| formula | theory | remark | result |
|---|---|---|---|
| (ZrO2)0.408(HfO2)0.366(TiO2)0.178(La2O3)0.047 glass | r²SCAN+rVV10 | a learned potential made the glass | harmonic heat capacity (100 K) 0.150 J/(g K); harmonic heat capacity (150 K) 0.230 J/(g K); harmonic heat capacity (200 K) 0.293 J/(g K); harmonic heat capacity (250 K) 0.339 J/(g K); harmonic heat capacity (300 K) 0.373 J/(g K); harmonic heat capacity (400 K) 0.415 J/(g K) |
| glassy Zr67Y33 (at.%) | r2SCAN | a learned potential made the glass; some cells are partly ordered | harmonic heat capacity (500 K) 0.273 J/(g K); harmonic heat capacity (600 K) 0.274 J/(g K) |